First-principles data

crystal  symmetry  theory  largest ωLO among the polar modes [cm-1]
grattarolaite (Fe3O7P)  -  r²SCAN+U and HSE06  1158
TiNa2Cl4  Pbam  r²SCAN+U and HSE06  306